Simulation summary

crystal, symmetry, theory, result
KGe6, #63, DFT (PBEsol), volume of the conventional unit cell 641.2 Å³; number of atoms in the cell 28
YAgS2, #5, hybrid DFT (HSE06), conventional cell volume (Z = 2) 178.8 Å³
Ti8Ga5N4, #187, DFT (PBEsol), cell volume 221.3 Å³; number of formula units Z 1; volume per atom 13.02 Å³
AuAgCo2In2, #156, DFT (r2SCAN), volume of the unit cell (Z = 1) 100.4 Å³; volume per atom 16.73 Å³
MgZrPdZn, #216, DFT (r2SCAN), cell volume (16 atoms) 276.7 Å³
Pt3Mg2Cu, #164, OFR2, conventional cell volume 89.41 Å³; number of formula units Z 1
LiAuF6, #148, DFT-LDA, "volume of the conventional unit cell (hexagonal axes, Z = 3) 253.8 Å³"
Tb2O2S, #164, DFT (r2SCAN), cell volume V (5 atoms) 83.30 Å³; volume per atom 16.66 Å³